First-principles data

PBEsol+DMFT run on Ge2Te4Ti (C2/m) finished: electronic heat capacity coefficient γ = 3.269 mJ/(mol K²)
r2SCAN+rVV10 run on a-Hf31.8Si4.8O43.7N19.7 (remark: a learned potential made the glass) finished: vibrational entropy at 300 K = 2.36 k_B per atom, zero-point energy = 72.5 meV/atom
DFT (r2SCAN) run on Cr4Se8Sn (R-3m) finished: energy above hull = 63 meV/atom, cohesive energy = 3.56 eV/atom, states at Fermi level = 0.37 per eV per atom, unenhanced Sommerfeld coefficient = 11.3 mJ/(mol K²), density = 5.29 g/cm³, formation energy with spin-orbit coupling = -0.677 eV/atom
DFT (r2SCAN) run on Ho2O4SSi (Pbcm) finished: isochoric heat capacity (50 K) = 27.2 J/(mol K), isochoric heat capacity (100 K) = 68.8 J/(mol K), isochoric heat capacity (200 K) = 120.8 J/(mol K), isochoric heat capacity (298 K) = 148.0 J/(mol K), isochoric heat capacity (600 K) = 181.6 J/(mol K), isochoric heat capacity (1000 K) = 192.0 J/(mol K)
DFT (r2SCAN) run on Mn3Ni (P63/mmc) finished: isochoric heat capacity (50 K) = 19.2 J/(mol K), isochoric heat capacity (100 K) = 57.2 J/(mol K), isochoric heat capacity (200 K) = 85.6 J/(mol K), isochoric heat capacity (298 K) = 92.8 J/(mol K), isochoric heat capacity (600 K) = 98.0 J/(mol K), isochoric heat capacity (1000 K) = 99.2 J/(mol K)
DFT (r2SCAN) run on CeInNi (P-62m) finished: energy above hull = 0.0 meV/atom, cohesive energy = 4.16 eV/atom, states at Fermi level = 1.41 per eV per atom, unenhanced Sommerfeld coefficient = 9.93 mJ/(mol K²), density = 8.20 g/cm³
DFT (r2SCAN) run on CNi2Ta4 (Fd-3m) finished: isochoric heat capacity (50 K) = 44.1 J/(mol K), isochoric heat capacity (100 K) = 100.8 J/(mol K), isochoric heat capacity (200 K) = 138.6 J/(mol K), isochoric heat capacity (298 K) = 153.3 J/(mol K), isochoric heat capacity (600 K) = 168.0 J/(mol K), isochoric heat capacity (1000 K) = 172.2 J/(mol K)
DFT (r2SCAN) run on Co3Rh3V2 (Pmmm) finished: energy above hull = 38 meV/atom, cohesive energy = 5.21 eV/atom, states at Fermi level = 0.63 per eV per atom, unenhanced Sommerfeld coefficient = 11.92 mJ/(mol K²), density = 9.77 g/cm³
PBEsol+DMFT run on NiPRh (10-10) surface (P-62m), 5.1 Å thick layer finished: electronic heat capacity coefficient γ = 4.839 mJ/(mol K²)
PBEsol+DMFT run on L12 Fe3Al (Pm-3m) finished: electronic heat capacity coefficient γ = 116.68 mJ/(mol K²)
DFT (r2SCAN) run on nickel hydrogencyanamide (NiC2N4H2) (Pnnm) finished: isochoric heat capacity (50 K) = 14.4 J/(mol K), isochoric heat capacity (100 K) = 49.5 J/(mol K), isochoric heat capacity (200 K) = 98.1 J/(mol K), isochoric heat capacity (298 K) = 126.0 J/(mol K), isochoric heat capacity (600 K) = 166.5 J/(mol K), isochoric heat capacity (1000 K) = 189.9 J/(mol K)
PBEsol+DMFT run on AlCo2 (I4/mcm) finished: electronic heat capacity coefficient γ = 47.64 mJ/(mol K²)